| formula | symmetry | method | remark | result |
|---|---|---|---|---|
| 4H-Ge | P63/mmc | HSE06 + SOC | - | undoped carriers of each sign (300 K) 1e+14 per cm³; undoped carriers of each sign (600 K) 7.1e+16 per cm³; undoped carriers of each sign (900 K) 1e+18 per cm³ |
| Cu2ZnSiTe2Se2 | Fmm2 | HSE06 + SOC | - | undoped carriers of each sign (600 K) 4.7e+15 per cm³; undoped carriers of each sign (900 K) 1.8e+17 per cm³ |
| tantalum selenide TaSe3 | P21/m | r2SCAN + SOC | The undoped crystal's own electrons and holes change the coefficient by 10 μV/K or more up to 10²⁰ per cm³ at 300 K, up to 10²¹ at 600 K and up to 10²¹ at 900 K, and the second set's often at heavier doping and lower temperature too. Those values hang on the overlap, and on giving electrons and holes the same relaxation time. r2SCAN can close a real gap. HSE06 gives these bands no gap | undoped carriers of each sign (300 K) 1.5e+20 per cm³; undoped carriers of each sign (600 K) 2.6e+20 per cm³; undoped carriers of each sign (900 K) 3.6e+20 per cm³ |
| strontium tin phosphide SrSnP | P4/nmm | r2SCAN + SOC | The undoped crystal's own electrons and holes change the coefficient by 10 μV/K or more up to 10²¹ per cm³ at 300 K, up to 10²¹ at 600 K and up to 10²¹ at 900 K, and the second set's often at heavier doping and lower temperature too. Those values, of which some even have their sign reversed, hang on the overlap, and on giving electrons and holes the same relaxation time. r2SCAN can close a real gap. HSE06 gives these bands no gap | undoped carriers of each sign (300 K) 3.4e+21 per cm³; undoped carriers of each sign (600 K) 3.4e+21 per cm³; undoped carriers of each sign (900 K) 3.4e+21 per cm³ |
| copper zinc tin selenide Cu2ZnSnSe4 | I-42m | HSE06 + SOC | - | undoped carriers of each sign (300 K) 5.5e+13 per cm³; undoped carriers of each sign (600 K) 4.9e+16 per cm³; undoped carriers of each sign (900 K) 7.1e+17 per cm³ |
| SrPtSi | P213 | r2SCAN + SOC | The undoped crystal's own electrons and holes change the coefficient by 10 μV/K or more up to 10²¹ per cm³ at 300 K, up to 10²¹ at 600 K and up to 10²¹ at 900 K, and the second set's often at heavier doping and lower temperature too. Those values hang on the overlap, and on giving electrons and holes the same relaxation time. HSE06 gives these bands no gap | undoped carriers of each sign (300 K) 1.2e+21 per cm³; undoped carriers of each sign (600 K) 1.2e+21 per cm³; undoped carriers of each sign (900 K) 1.2e+21 per cm³ |
| beryllium arsenide BeAs2 | C2/c | r2SCAN + SOC | The undoped crystal's own electrons and holes change the coefficient by 10 μV/K or more up to 10¹⁸ per cm³ at 600 K and up to 10¹⁹ at 900 K, and the second set's often at heavier doping and lower temperature too. Those values hang on the gap, and on giving electrons and holes the same relaxation time. r2SCAN usually makes a gap too narrow. HSE06 gives these bands a gap of 0.92 eV | undoped carriers of each sign (300 K) 2.7e+14 per cm³; undoped carriers of each sign (600 K) 2.1e+17 per cm³; undoped carriers of each sign (900 K) 2.8e+18 per cm³ |
| In4Se3 | Pnnm | HSE06 + SOC | - | undoped carriers of each sign (300 K) 4.7e+13 per cm³; undoped carriers of each sign (600 K) 3.9e+16 per cm³; undoped carriers of each sign (900 K) 5.4e+17 per cm³ |
| MgScRhO4 | Imma | r2SCAN + SOC | - | undoped carriers of each sign (900 K) 3.3e+16 per cm³ |
| CdIn2GeAs4 | I-42m | r2SCAN + SOC | The undoped crystal's own electrons and holes change the coefficient by 10 μV/K or more up to 10¹⁸ per cm³ at 300 K, up to 10¹⁹ at 600 K and up to 10¹⁹ at 900 K, and the second set's often at heavier doping and lower temperature too. Those values, of which some even have their sign reversed, hang on the gap, and on giving electrons and holes the same relaxation time. r2SCAN usually makes a gap too narrow. HSE06 gives these bands a gap of 0.44 eV | undoped carriers of each sign (300 K) 8.1e+16 per cm³; undoped carriers of each sign (600 K) 7.9e+17 per cm³; undoped carriers of each sign (900 K) 2.7e+18 per cm³ |
| Ba2CaSnTe4 | P2/m | r2SCAN + SOC | - | undoped carriers of each sign (900 K) 5.2e+15 per cm³ |
| Cu2ZrTeS2 | C2/m | HSE06 + SOC | - | undoped carriers of each sign (300 K) 5.1e+13 per cm³; undoped carriers of each sign (600 K) 8.2e+16 per cm³; undoped carriers of each sign (900 K) 1.3e+18 per cm³ |
| ErAgPb intermetallic | P-62m | r2SCAN + SOC | The undoped crystal's own electrons and holes change the coefficient by 10 μV/K or more up to 10²⁰ per cm³ at 300 K, up to 10²¹ at 600 K and up to 10²¹ at 900 K, and the second set's often at heavier doping and lower temperature too. Those values, of which some even have their sign reversed, hang on the overlap, and on giving electrons and holes the same relaxation time. r2SCAN can close a real gap. In the DFT code and without spin-orbit coupling, HSE06 gives these bands no gap | undoped carriers of each sign (300 K) 2.3e+20 per cm³; undoped carriers of each sign (600 K) 2.8e+20 per cm³; undoped carriers of each sign (900 K) 3.6e+20 per cm³ |
| η-TiNi3 | P63/mmc | r2SCAN + SOC | The undoped crystal's own electrons and holes change the coefficient by 10 μV/K or more up to 10²¹ per cm³ at 300 K, up to 10²¹ at 600 K and up to 10²¹ at 900 K, and the second set's often at heavier doping and lower temperature too. Those values, of which some even have their sign reversed, hang on the overlap, and on giving electrons and holes the same relaxation time | undoped carriers of each sign (300 K) 9.4e+20 per cm³; undoped carriers of each sign (600 K) 1e+21 per cm³; undoped carriers of each sign (900 K) 1.2e+21 per cm³ |
| tin sulfide SnS2 | R-3m | r2SCAN + SOC | - | undoped carriers of each sign (900 K) 2.1e+16 per cm³ |
| Sr3ZnSb2O9 | P-3m1 | r2SCAN + SOC | - | undoped carriers of each sign (900 K) 1.1e+16 per cm³ |
| CsCl-type ScIr | - | HSE06 + SOC | - | undoped carriers of each sign (300 K) 2.9e+20 per cm³; undoped carriers of each sign (600 K) 3.4e+20 per cm³; undoped carriers of each sign (900 K) 4.3e+20 per cm³ |
| MgZnSi2As4 | I-4 | r2SCAN + SOC | - | undoped carriers of each sign (900 K) 7.5e+15 per cm³ |
| Li2ZnSn intermetallic | Fm-3m | HSE06 + SOC | - | undoped carriers of each sign (300 K) 5.3e+21 per cm³; undoped carriers of each sign (600 K) 5.3e+21 per cm³; undoped carriers of each sign (900 K) 5.4e+21 per cm³ |
| VRuAs | F-43m | HSE06 + SOC | - | undoped carriers of each sign (600 K) 8.7e+15 per cm³; undoped carriers of each sign (900 K) 5.9e+17 per cm³ |
| calcium bismuth oxide CaBi2O5 | Cmcm | HSE06 + SOC | - | undoped carriers of each sign (300 K) 4.3e+21 per cm³; undoped carriers of each sign (600 K) 4.3e+21 per cm³; undoped carriers of each sign (900 K) 4.3e+21 per cm³ |
| silver vanadium oxide AgV3O8 | P21/m | r2SCAN + SOC | The undoped crystal's own electrons and holes change the coefficient by 10 μV/K or more up to 10¹⁸ per cm³ at 600 K and up to 10²⁰ at 900 K, and the second set's often at heavier doping and lower temperature too. Those values, of which some even have their sign reversed, hang on the gap, and on giving electrons and holes the same relaxation time. r2SCAN usually makes a gap too narrow. HSE06 gives these bands a gap of 2.04 eV; The holes are so heavy that they may hop rather than move in bands, which the calculation assumes | undoped carriers of each sign (600 K) 2.2e+17 per cm³; undoped carriers of each sign (900 K) 6.5e+18 per cm³ |
| NaHg2O2I | P6222 | r2SCAN + SOC | - | undoped carriers of each sign (900 K) 4.2e+15 per cm³ |
| Hg2SnSiP4 | I-4 | HSE06 + SOC | - | undoped carriers of each sign (900 K) 1.6e+16 per cm³ |